Calculations on P vacancy in SrCa2P2 [P-3m1] (in the growth that favours it most) with r²SCAN+rVV10 with HSE06 band edges (remark: further charges may be stable) yield a formation energy with the Fermi level at midgap of 0.10 eV.